First-principles data

DFT-r2SCAN run on Sc4CuAu2Ga in R-3m finished: per-atom electron population of the occupied Sc(3d) states = 1.9, E_F-referenced center of mass of the occupied Sc 3d partial DOS = -2.24 eV, per-atom electron population of the occupied Cu(3d) states = 9.7, E_F-referenced center of mass of the occupied Cu 3d partial DOS = -3.18 eV, per-atom electron population of the occupied Au(5d) states = 9.5, E_F-referenced center of mass of the occupied Au 5d partial DOS = -5.38 eV